DFT results

CrSn2V3(PO4)6 (P1)
functional: r2SCAN+U
stiffness matrix element C11: 101 GPa
stiffness matrix element C12: 10.4 GPa
stiffness matrix element C13: 44.4 GPa
stiffness matrix element C22: 96.9 GPa
stiffness matrix element C23: 39.0 GPa
stiffness matrix element C33: 123 GPa

NiSbTe (Pmn21)
functional: r2SCAN
stiffness matrix element C11: 145 GPa
stiffness matrix element C12: 60.9 GPa
stiffness matrix element C13: 40.7 GPa
stiffness matrix element C22: 136 GPa
stiffness matrix element C23: 66.2 GPa
stiffness matrix element C33: 164 GPa

ordered LaMg0.2Zn0.8 (P4/mmm)
functional: r2SCAN
stiffness matrix element C11: 65.3 GPa
stiffness matrix element C12: 36.9 GPa
stiffness matrix element C13: 35.5 GPa
stiffness matrix element C33: 59.3 GPa
stiffness matrix element C44: 36.0 GPa
stiffness matrix element C66: 35.6 GPa

Mg2RuIn (Imm2)
functional: r2SCAN
stiffness matrix element C44: 36.6 GPa
stiffness matrix element C55: 106 GPa
stiffness matrix element C66: 86.2 GPa

WAlB (Cmcm)
functional: r2SCAN
stiffness matrix element C11: 388 GPa
stiffness matrix element C12: 162 GPa
stiffness matrix element C13: 192 GPa
stiffness matrix element C22: 391 GPa
stiffness matrix element C23: 147 GPa
stiffness matrix element C33: 431 GPa

Ba2ZnB2S6 (C2/m)
functional: r2SCAN
remark: elastically unstable
stiffness matrix element C11: 70.7 GPa
stiffness matrix element C12: 21.8 GPa
stiffness matrix element C13: 11.4 GPa
stiffness matrix element C22: 161 GPa
stiffness matrix element C23: 25.4 GPa
stiffness matrix element C33: 62.2 GPa

Bi4I (C2/m)
functional: r2SCAN+rVV10
stiffness matrix element C44: 9.8 GPa
stiffness matrix element C55: 10.0 GPa
stiffness matrix element C66: 9.5 GPa
stiffness matrix element C15: -1.0 GPa
stiffness matrix element C25: -2.0 GPa
stiffness matrix element C35: -4.4 GPa

C6H6CuIN2O (P21/c)
functional: r2SCAN+rVV10
stiffness matrix element C46: -1.1 GPa

Hf2NiPt (P21/m)
functional: r2SCAN
stiffness matrix element C46: -2.6 GPa

Hf4InN (P2/m)
functional: r2SCAN
stiffness matrix element C44: 77.8 GPa
stiffness matrix element C55: 36.8 GPa
stiffness matrix element C66: 70.8 GPa
stiffness matrix element C15: -18.9 GPa
stiffness matrix element C25: 12.3 GPa
stiffness matrix element C35: 4.6 GPa

CaB3O5(OH) (Pna21)
functional: r2SCAN
stiffness matrix element C44: 57.4 GPa
stiffness matrix element C55: 47.0 GPa
stiffness matrix element C66: 57.0 GPa

GaTiF6 (P-1)
functional: r2SCAN+U
stiffness matrix element C44: 56.6 GPa
stiffness matrix element C55: 57.3 GPa
stiffness matrix element C66: 35.4 GPa
stiffness matrix element C14: -26.4 GPa
stiffness matrix element C15: 8.8 GPa
stiffness matrix element C16: 0.5 GPa

CoRh5Ir2 (I4/mmm)
functional: r2SCAN
stiffness matrix element C11: 458 GPa
stiffness matrix element C12: 199 GPa
stiffness matrix element C13: 205 GPa
stiffness matrix element C33: 443 GPa
stiffness matrix element C44: 204 GPa
stiffness matrix element C66: 203 GPa

rutile-type CrO2
functional: r2SCAN+U
stiffness matrix element C11: 308 GPa
stiffness matrix element C12: 226 GPa
stiffness matrix element C13: 164 GPa
stiffness matrix element C33: 489 GPa
stiffness matrix element C44: 137 GPa
stiffness matrix element C66: 236 GPa

YPd6Zn (P4/mmm)
functional: r2SCAN
stiffness matrix element C11: 174 GPa
stiffness matrix element C12: 129 GPa
stiffness matrix element C13: 141 GPa
stiffness matrix element C33: 175 GPa
stiffness matrix element C44: 72.8 GPa
stiffness matrix element C66: 58.2 GPa

Nb2Co3B2 (C2/m)
functional: r2SCAN
stiffness matrix element C44: 180 GPa
stiffness matrix element C55: 144 GPa
stiffness matrix element C66: 201 GPa
stiffness matrix element C15: 13.5 GPa
stiffness matrix element C25: 18.7 GPa
stiffness matrix element C35: -0.3 GPa